Computed values

[HSEsol] Li5Te2I (space group R3m): conventional cell volume (hexagonal axes) = 585.8 Å³, number of atoms in the cell = 24
[r2SCAN+U+rVV10] HgTi2Br6 (space group C2/m): unit cell volume = 637.4 Å³, number of atoms in the cell = 18, volume per atom = 35.41 Å³
[r2SCAN] rock-salt InSe: unit cell volume (Z = 4) = 201.5 Å³, volume per atom = 25.19 Å³
[r2SCAN] K2Li2ZrS4 (space group C2/m): unit cell volume (18 atoms) = 388.6 Å³, volume per atom = 21.59 Å³
[HSE06] Cu2HgSiTe4 (space group Pmn2_1): volume of the unit cell (16 atoms) = 451.2 Å³
[r2SCAN+rVV10] HfGe2Te4Se (space group Cmcm): volume of the conventional unit cell (Z = 4) = 935.7 Å³, volume per atom = 29.24 Å³
[r2SCAN+rVV10] K2HgGeSe4 (space group I-42m): unit cell volume (Z = 2) = 433.0 Å³, volume per atom = 27.06 Å³
[r2SCAN] Zr4AuInN2 (space group P-6m2): cell volume V (8 atoms) = 136.0 Å³